| compound | space group | system | functional | result | lab value |
|---|---|---|---|---|---|
| InB5P6 | R3, #146 | - | hybrid DFT (HSE06) | density ρ 3.640 g/cc; average nearest-neighbor distance 2.013 Å; unit-cell edge length a 5.808 Å; cell parameter along the c axis 16.61 Å; ⟨dNN⟩ (B site, 4-fold coordination) 2.011 Å | - |
| EuIr2P2 (europium iridium phosphide) | P3221, #154 | at a temperature of 600 K | DFT (r2SCAN) | median MFP of heat-carrying phonons 26 nm; thermal-conductivity-weighted median phonon group velocity 2.1 km/s; median relaxation time τ of the heat carriers 12 ps | - |
| orthorhombic scandium tungstate | - | - | DFT (r2SCAN) | modulus of rigidity (G) 25 GPa; E 61 GPa | - |
| BaIn2Se2Te2 | Cccm, #66 | - | vdW-DF3-opt1 | direction-averaged hole mass mh (harmonic mean) 0.734 m0 | - |
| Ti4GaC2Sb | P-6m2, #187 | - | DFT (r2SCAN) | plasma frequency 3.88 eV; √⟨v_F²⟩ 4.78 ×10⁵ m/s; λ × ρ0 16.1 ×10⁻¹⁶ Ω m²; lowest Drude plasma frequency 1.81 eV; largest principal plasma frequency 4.57 eV; ρ × λ (best axis) 11.7 ×10⁻¹⁶ Ω m² | - |
| Co2PdTe4 (cobalt palladium telluride) | Fd-3m, #227 | - | DFT (r2SCAN) | density of states at the Fermi energy 0.34 per eV per atom | - |
| zinc tetracyanonickelate | P42/mcm, #132 | - | DFT (r2SCAN) | phonon cutoff frequency 2275 1/cm | - |
| chalcopyrite zinc silicon phosphide | I-42d, #122 | - | r2SCAN, quasi-harmonic to first order | r²SCAN orientation-averaged coefficient of linear thermal expansion at room temperature 5.3 10⁻⁶/K; mean αL (r²SCAN, 300–1000 K) 6.4 10⁻⁶/K; mode-averaged Grüneisen parameter at room temperature calculated with the r²SCAN functional 0.81; constant-volume thermal pressure coefficient at room temperature from the r2SCAN functional 1.47 MPa/K | linear thermal expansion coefficient = 4.4 10⁻⁶/K (chalcopyrite, polycrystal, 298 K) |